| Formula | Symmetry | Theory | Calculated smallest valence-to-conduction band separation at the same k-point [eV] | Calculated band-gap energy (incl. SOC) [eV] |
|---|---|---|---|---|
| FNa3Se | Pm-3m | HSE06 | 3.45 | 3.24 |